trigonal tellurium (P3_121) | r2SCAN+SOC (remark: The undoped crystal's own electrons and holes change the coefficient by 10 μV/K or more up to 10¹⁸ per cm³ at 300 K, up to 10¹⁹ at 600 K and up to 10²⁰ at 900 K, and the second set's often at heavier doping and lower temperature too. Those values hang on the gap, and on giving electrons and holes the same relaxation time. r2SCAN usually makes a gap too narrow. HSE06 gives these bands a gap of 0.37 eV) | intrinsic carrier conc. (T = 300 K) 1e+17 cm⁻³ | intrinsic carrier conc. (T = 600 K) 2.1e+18 cm⁻³ | intrinsic carrier conc. (T = 900 K) 1.3e+19 cm⁻³
Zr3Pt4Sb4 (I-42m) | r2SCAN+SOC (remark: The undoped crystal's own electrons and holes change the coefficient by 10 μV/K or more up to 10¹⁸ per cm³ at 900 K, and the second set's often at heavier doping and lower temperature too. Those values hang on the gap, and on giving electrons and holes the same relaxation time. HSE06 gives these bands a gap of 1.31 eV) | intrinsic carrier conc. (T = 600 K) 2.5e+15 cm⁻³ | intrinsic carrier conc. (T = 900 K) 2.1e+17 cm⁻³
chalcopyrite MgSnP2 | r2SCAN+SOC | intrinsic carrier conc. (T = 900 K) 1.2e+15 cm⁻³
Ta2Pt3S8 (Pbam) | r2SCAN+SOC (remark: The undoped crystal's own electrons and holes change the coefficient by 10 μV/K or more up to 10¹⁸ per cm³ at 600 K and up to 10¹⁹ at 900 K, and the second set's often at heavier doping and lower temperature too. Those values, of which some even have their sign reversed, hang on the gap, and on giving electrons and holes the same relaxation time. r2SCAN usually makes a gap too narrow) | intrinsic carrier conc. (T = 600 K) 6.1e+16 cm⁻³ | intrinsic carrier conc. (T = 900 K) 1.7e+18 cm⁻³
TiCoBi (F-43m) | r2SCAN+SOC (remark: The undoped crystal's own electrons and holes change the coefficient by 10 μV/K or more up to 10¹⁹ per cm³ at 900 K, and the second set's often at heavier doping and lower temperature too. Those values hang on the gap, and on giving electrons and holes the same relaxation time. HSE06 gives these bands a gap of 1.10 eV) | intrinsic carrier conc. (T = 600 K) 4.1e+16 cm⁻³ | intrinsic carrier conc. (T = 900 K) 2.1e+18 cm⁻³
LiMgAuSn (F-43m) | r2SCAN+SOC (remark: The undoped crystal's own electrons and holes change the coefficient by 10 μV/K or more up to 10²⁰ per cm³ at 300 K, up to 10²¹ at 600 K and up to 10²¹ at 900 K, and the second set's often at heavier doping and lower temperature too. Those values, of which some even have their sign reversed, hang on the overlap, and on giving electrons and holes the same relaxation time. r2SCAN can close a real gap. HSE06 gives these bands no gap) | intrinsic carrier conc. (T = 300 K) 1e+21 cm⁻³ | intrinsic carrier conc. (T = 600 K) 1e+21 cm⁻³ | intrinsic carrier conc. (T = 900 K) 1.1e+21 cm⁻³
La2AuP2O (C2/m) | r2SCAN+SOC (remark: The undoped crystal's own electrons and holes change the coefficient by 10 μV/K or more up to 10¹⁹ per cm³ at 300 K, up to 10²⁰ at 600 K and up to 10²⁰ at 900 K, and the second set's often at heavier doping and lower temperature too. Those values, of which some even have their sign reversed, hang on the gap, and on giving electrons and holes the same relaxation time. r2SCAN usually makes a gap too narrow. HSE06 gives these bands a gap of 0.18 eV) | intrinsic carrier conc. (T = 300 K) 1.4e+19 cm⁻³ | intrinsic carrier conc. (T = 600 K) 4.9e+19 cm⁻³ | intrinsic carrier conc. (T = 900 K) 1e+20 cm⁻³
Ag2CdSnS4 (Pmn21) | r2SCAN+SOC (remark: The undoped crystal's own electrons and holes change the coefficient by 10 μV/K or more up to 10¹⁹ per cm³ at 900 K, and the second set's often at heavier doping and lower temperature too. Those values hang on the gap, and on giving electrons and holes the same relaxation time. r2SCAN usually makes a gap too narrow. HSE06 gives these bands a gap of 1.41 eV) | intrinsic carrier conc. (T = 600 K) 1.6e+16 cm⁻³ | intrinsic carrier conc. (T = 900 K) 3.9e+17 cm⁻³